First-principles data

huntite-type holmium aluminum borate was studied in HSE06 hybrid DFT, where its ρ equals 4.47 g/cm³ and its energy above the convex hull of competing phases equals 11 meV/atom.
SnLa4SbN (space group #63) was studied in r²SCAN+rVV10, where its formation energy equals -1.21 eV per atom.
Within r²SCAN + SOC, electrons in γ-barium pentafluoroaluminate is found to have a maximum PF/τ at 300 K of 3.0 ×10¹⁰ W/(m K² s), a maximum PF/τ at 600 K of 8.0 ×10¹⁰ W/(m K² s) and a maximum PF/τ at 900 K of 13 ×10¹⁰ W/(m K² s).
Within PET-OMAD-S (machine-learned potential), GaHg2AgS4 (space group #121) is found to have a second-order elastic constant C44 of 23.81 GPa, a highest Γ-point phonon frequency of the simulation cell of 325.9 cm-1, a ν (Hill average) of 0.372, an isotropic aggregate V_P of 3.688 km s⁻¹, a polycrystalline transverse sound velocity of 1.667 km s⁻¹ and an elastic-constant Debye temperature T_D of 196.6 K.
Within r²SCAN+rVV10, LuCsP2S6 (space group #2) is found to have a distance to the convex hull of 0.0 meV/atom, a cohesive energy (E_coh) of 4.21 eV per atom and a ρ of 3.53 g/cm³.
Hg2Mg2STe2Se (space group Amm2) (on the lattice of Cd2Mg2STe2Se) was studied in DFT (PBEsol), where its calculated bandgap energy equals 0.40 eV.
The (01-12) surface of Ca2PtInGaAs3 (space group P3m1) was studied in r²SCAN+rVV10, where its surface energy per unit area equals 0.95 J/m^2.
Within r2SCAN meta-GGA, a self-trapped hole in Ti4Ba2O9F2 (space group #12) is found to have a trapping energy E_trap of 0.68 eV, an E_t − E_v of 2.35 eV and a strain energy of the distorted lattice of 1.67 eV.
Cs2NbV3F12 (space group R-3m) was studied in r²SCAN+U, where its magnetization equals 0.38 T.
Within r2SCAN meta-GGA, In4Si (space group #2) is found to have a density of states within about 0.4 eV of the Fermi energy of 0.404 states/eV per atom and a highest Γ-point phonon frequency of the simulation cell of 234.9 cm-1.
Within r2SCAN meta-GGA, iridium(IV) sulfide (space group #12) is found to have a Re ε_r at 633 nm wavelength of 13 and an imaginary part of the dielectric function at 633 nm of 8.5.
Within r2SCAN meta-GGA, RhMgSi2 (space group #63) is found to have a wavelength at the reflectance minimum of 620 nm and a reflectivity at the dip of 46 %.
Within r²SCAN+rVV10, AgGaIBr3 (space group P1) is found to have an electric field gradient V_zz at I of 53.1 ×10²¹ V/m², a quadrupole asymmetry parameter for iodine of 0.68, an I quadrupolar coupling constant C_Q (absolute value) of 883 MHz and a highest pure quadrupole resonance frequency of iodine of 246 MHz.
Within r2SCAN meta-GGA, LaSeO4F (space group #12) is found to have a stiffness coefficient c46 of -0.2 GPa.
FeGeF6 (space group #2) was studied in r²SCAN+U, where its formation energy equals -2.65 eV per atom.
Within r²SCAN + SOC, ordered Ge0.4375Si0.5625 (space group #1) is found to have an E_g (r2SCAN+SOC) of 0.66 eV.
A random alloy of Mn0.25Fe0.75SiO3 (space group #14) was studied in HSE06 hybrid DFT, where its calculated bandgap energy equals 3.26 eV.
Within r²SCAN+rVV10, CdC2H3PO3·H2O (space group #31) is found to have an energy of exfoliation of 16.3 meV/Å^2, an energy of exfoliation of 18 meV/atom, an exfoliation energy of the unrelaxed monolayer of 19.9 meV/Å^2, a single-layer ionization energy (IE) of 6.20 eV and a 1L electron affinity of 1.57 eV.
Pt2Rh3Mo3 (space group #47) was studied in r2SCAN meta-GGA, where its V/N equals 14.6 Å³/atom.
Within r²SCAN+rVV10, RbCaZnCl5 (space group C2/c) is found to have an effective mass of electrons of 0.50 m0.
Within HSE06 hybrid DFT, a (001) film of AgFe2S3 (about 11 Å thick, with Te for the outermost S) is found to have a max. atomic spin moment m_s of 3.108 μB.
YAgBi2 (space group P4/nmm) was studied in r²SCAN+rVV10 (remark: metallic, and in good metals electrons carry most of the heat), where its electronic thermal conductivity at 300 K from the Wiedemann–Franz law (r2SCAN) equals 32 W/m·K, its bulk modulus divided by modulus of rigidity equals 2.45, its longitudinal sound velocity equals 3.23 km s⁻¹, its transverse elastic wave velocity v_t equals 1.66 km s⁻¹, its v_m equals 1.86 km s⁻¹, its T_D equals 187 K and its minimum lattice thermal conductivity κ_min equals 0.42 W/m·K.
WTaTeSe3 (space group #6) was studied in r²SCAN+rVV10 shifted to the HSE06 gap, where its calculated E_onset − E_g equals 0.17 eV, its E_onset (direct absorption, α = 10/μm) equals 0.64 eV, its coefficient of direct absorption for 589 nm light equals 9.4 per μm and its ideal solar conversion efficiency of a 0.5 micron thick PV cell without phonon-assisted absorption equals 12.1 %.
CrPt2Ni (space group I-4m2) was studied in r2SCAN meta-GGA, where its density of states within about 0.4 eV of the Fermi energy equals 1.047 states/eV per atom, its spin polarisation in the vicinity of the Fermi level equals -17.85 % and its max. atomic spin moment m_s equals 3.156 μB.